First-principles data

Compound & Space group & Functional & Unit cell volume [Å³] & Number of formula units Z \\
\hline
MoWSi4 & Cmmm & DFT (PBEsol) & 160.0 & 2 \\